Simulation summary

Within DFT-LDA, VIn2F4 [I4/mmm] (remark: other calculations of this phase find no net moment) is found to have a total magnetic moment per formula unit of 1.84 μB. rhombohedral CsRhSeS [R3m] was studied in r2SCAN+rVV10, where its total magnetic moment equals 0.00 μB per formula unit. monoclinic Tl2FeCl4 [P21] was studied in r2SCAN+U+rVV10, where its total magnetic moment per formula unit equals 0.00 μB. Within r2SCAN+rVV10, Ag2HgSnTe2S2 [C2] is found to have a net magnetic moment of 0.00 μB per formula unit. orthorhombic LuNiGa2 [Cmcm] was studied in r2SCAN meta-GGA, where its net magnetic moment equals 0.00 μB per formula unit. Within r2SCAN meta-GGA, Sr2La3Nb3O14 [P21] is found to have a magnetic moment of 0.00 μB per formula unit. Within r2SCAN meta-GGA, tetragonal Mg2FeRh3 [P4/mmm] is found to have a magnetic moment of 0.00 μB per formula unit. rhombohedral Ba3Ce4O9 [R3] was studied in mBEEF, where its net magnetic moment equals 4.0 μB/formula unit. rhombohedral Y3Co7Pt2 [R-3m] was studied in DFT (PBEsol) (remark: another spin order may be lower), where its net magnetic moment equals 8.37 μB/formula unit. trigonal LaZrO2 [P-3m1] was studied in r2SCAN meta-GGA, where its total magnetization per formula unit equals 0.00 Bohr magnetons. Within SCAN, FeB-type MnB [Pnma] is found to have a total magnetic moment per formula unit of 2.1 μB. tetragonal Yb5Rh4Ge10 [P4/mbm] was studied in r2SCAN meta-GGA, where its total magnetic moment equals 0.00 μB/formula unit. hexagonal Be3AlC2 [P63/mmc] was studied in DFT (PBEsol), where its magnetic moment equals 0.00 μB per formula unit. Within r2SCAN+rVV10, Sm3Hg8 [R-3m] (remark: 4f moments left out) is found to have a total spin moment per formula unit of 0.00 μB. CrFe2Si3 [Cmmm] was studied in HSE12s (remark: another spin order may be lower), where its total spin moment equals 6.66 μB/formula unit. Within r2SCAN meta-GGA, orthorhombic CrFeP2 [Pmn21] is found to have a total spin moment per formula unit of 3.2 μB. Within r2SCAN+rVV10, monoclinic Sc2AlSb3O12 [P21/c] is found to have a magnetic moment of 0.00 μB per formula unit. cubic Na3AuO [Pm-3m] was studied in HSE06 hybrid DFT, where its total spin moment equals 0.00 μB per formula unit. Within r2SCAN meta-GGA, orthorhombic Gd2GaGe [Amm2] is found to have a magnetic moment per formula unit of 15.26 μB. rhombohedral MoBr3 [R-3c] was studied in mBEEF (remark: not the ground state), where its magnetic moment per formula unit equals 3.0 μB. Within r2SCAN meta-GGA, orthorhombic VNbSe4 [Cmmm] (remark: another spin order may be lower) is found to have a total magnetic moment of 1.70 μB per formula unit. orthorhombic Sr7Co2O10 [Immm] was studied in r2SCAN meta-GGA, where its total magnetic moment per formula unit equals 0.00 μB. Within r2SCAN+rVV10, rhombohedral Ti3As2Te2 [R-3m] is found to have a total magnetization per formula unit of 0.00 Bohr magnetons. Within HSE06 hybrid DFT, trigonal Mg2AsI3Br4 [P-3] is found to have a total magnetic moment of 0.00 μB/formula unit.